We ran r2SCAN+rVV10 on rhombohedral AlVAs2O6 in R3 (remark: the magnetic order is undecided) and found that its magnetic moment per atom is 0.2 Bohr magnetons per atom.

When hexagonal Ho3CuGeS7 in P63 is calculated with r2SCAN meta-GGA (remark: 4f moments left out), the magnetic moment per atom is 0.0 Bohr magnetons per atom.

We ran r2SCAN+U+rVV10 on Tl3Cd2MnCl9 in P-3m1 and found that its magnetic moment per atom is 0.0 Bohr magnetons per atom.

When orthorhombic KCuUS3 in Cmcm is calculated with r2SCAN meta-GGA, the magnetic moment per atom is 0.3 Bohr magnetons per atom.

We ran r2SCAN+U on triclinic NiCo2Mn3(PO4)6 in P1 and found that its magnetic moment per atom is 0.2 Bohr magnetons per atom.

When tetragonal Mn3FeAl4 in P4/mmm is calculated with vdW-DF-C09, the magnetic moment per atom is 0.8 Bohr magnetons per atom.

When VAlAsO in P4/nmm is calculated with r2SCAN meta-GGA, the magnetic moment per atom is 0.0 Bohr magnetons per atom.

When AlB12C2 in Cm is calculated with r2SCAN meta-GGA, the magnetic moment per atom is 0.0 Bohr magnetons per atom.

We ran r2SCAN meta-GGA on orthorhombic Cu8GeTeS5 in Pmn21 and found that its magnetic moment per atom is 0.0 Bohr magnetons per atom.

We ran r2SCAN+D4 on rhombohedral Sb2Se2S in R-3m and found that its magnetic moment per atom is 0.0 Bohr magnetons per atom.

When trigonal MgHf3Co8 in P3m1 is calculated with r2SCAN meta-GGA, the magnetic moment per atom is 0.8 Bohr magnetons per atom.

We ran PBEsol+SOC on tetragonal Co2NiIn3 in P4/mmm and found that its magnetic moment per atom is 0.2 Bohr magnetons per atom.

We ran r2SCAN meta-GGA on alpha-Zn3P2 in P42/nmc and found that its magnetic moment per atom is 0.0 Bohr magnetons per atom.

When orthorhombic Ni2GeSe4 in Pnma is calculated with r2SCAN meta-GGA, the magnetic moment per atom is 0.0 Bohr magnetons per atom.

We ran r2SCAN+U on rhombohedral LiUO3 in R3c and found that its magnetic moment per atom is 0.0 Bohr magnetons per atom.

When rhombohedral Mg2ZnRuO6 in R3 is calculated with r2SCAN meta-GGA, the magnetic moment per atom is 0.2 Bohr magnetons per atom.